Calculated properties

InTiNbN4 in Ima2, orthorhombic / r2SCAN / magnetic moment: 0.00 μB/formula unit
WFeP2 in P6_3/mmc, hexagonal / r2SCAN / total spin moment per formula unit: 0.00 μB
AgPd2Se3 in P-3m1, trigonal / r2SCAN / magnetic moment: 0.00 μB per formula unit
MgSc2NbO5N in P1, triclinic / r2SCAN / total magnetic moment: 0.00 μB per formula unit
YV31C32 in Pm-3m, cubic / r2SCAN / total spin moment: 0.56 μB/formula unit
Ba2PbCeO6 in P2_1/c, monoclinic / r²SCAN+rVV10 / total magnetic moment: 0.00 μB/formula unit
KNaBa7Al12O24Te in R3m, rhombohedral / r2SCAN / net magnetic moment: 0.00 μB per formula unit
KNb2VO7 in Pmc2_1, orthorhombic / r2SCAN (remark: another spin order may be lower) / total magnetic moment per formula unit: 1.99 μB
MoNiP8 in P-31c, trigonal / PBE / magnetic moment: 0.00 μB/formula unit
calcite-type TiBO3 in R-3c, rhombohedral / LDA / net moment: 1.00 μB/formula unit
CuSO4 in I-4, tetragonal / HSE06 (remark: doubtful: the cells may be in different spin or electronic states, so their differences needn't come from the stated change; another spin order may be lower) / total magnetic moment per formula unit: 1.00 μB
LaCoPH in P4/nmm, tetragonal / r2SCAN (remark: the magnetic order is undecided) / magnetic moment: 0.65 μB per formula unit
HfZrCu2 in P1, triclinic / r2SCAN / net moment per formula unit: 0.00 μB
Hf4GeB6 in P-6m2, hexagonal / r2SCAN / net moment: 0.00 μB/formula unit
MnGe in P6/mmm, hexagonal / PBEsol / total spin moment: 1.79 μB per formula unit
Sm3O3(AsO4) in P21/c / r2SCAN (remark: 4f moments left out) / total spin moment: 0.00 μB/formula unit
NbMoO2F4 in P-1, triclinic / r²SCAN+U / net magnetic moment: 0.00 μB/formula unit
MgNi3Si2 in P6/mmm, hexagonal / r2SCAN / magnetic moment: 0.23 μB per formula unit
Zr11N12 in R-3m, rhombohedral / r2SCAN / net magnetic moment: 0.00 μB/formula unit
Cu2BiF8 in C2/m / r²SCAN+D3(BJ) (remark: another spin order may be lower) / net magnetic moment: 2.75 μB per formula unit
CrIrPd6 in P4/mmm, tetragonal / PBEsol (remark: doubtful; another spin order may be lower) / magnetic moment: 1.85 μB/formula unit
Ta2TiVO8 in Cm, monoclinic / r2SCAN (remark: another spin order may be lower) / net magnetic moment: 2.60 μB/formula unit
C15 HfMo2 / r2SCAN / magnetic moment per formula unit: 0.00 μB
Ti2TaNbO8 in Immm / PBE (remark: another spin order may be lower) / magnetic moment per formula unit: 1.22 μB